Simulation summary

amorphous As28Ge26Se28Te18
functional: r²SCAN+rVV10
remark: a learned potential made the glass
vibrational entropy at 300 K: 4.93 k_B per atom
zero-point energy: 26.2 meV/atom

Ti2Te3S in Pm
functional: r²SCAN+rVV10
energy above hull: 18 meV/atom
cohesive energy: 4.40 eV/atom
states at Fermi level: 0.31 per eV per atom
unenhanced Sommerfeld coefficient: 4.38 mJ/(mol K²)
density: 5.48 g/cm³
formation energy with spin-orbit coupling: -0.996 eV/atom

Ce4Mo4Al7C3 in P-1
functional: r2SCAN
energy above hull: 0.0 meV/atom
cohesive energy: 5.23 eV/atom
states at Fermi level: 0.76 per eV per atom
unenhanced Sommerfeld coefficient: 32.2 mJ/(mol K²)
density: 6.24 g/cm³

tungsten diboride (WB2) in R-3m
functional: r2SCAN
energy above hull: 28 meV/atom
cohesive energy: 7.12 eV/atom
states at Fermi level: 0.30 per eV per atom
unenhanced Sommerfeld coefficient: 2.16 mJ/(mol K²)
density: 12.46 g/cm³
formation energy with spin-orbit coupling: -0.316 eV/atom
measured: WB2 (hexagonal): density 12.75 g/cm³